HSE06+SOC predicts that p-type transport in SrCa₄Te₅ [I4/mmm, no. 139] has a Seebeck coefficient at 300 K and a carrier concentration of 1e+18 cm⁻³ of 447 uV/K, a Seebeck coefficient at 300 K and a carrier concentration of 1e+19 cm⁻³ of 254 uV/K, a Seebeck coefficient at 300 K and a carrier concentration of 1e+20 cm⁻³ of 91 uV/K and a Seebeck coefficient at 300 K and a carrier concentration of 1e+21 cm⁻³ of 23 uV/K.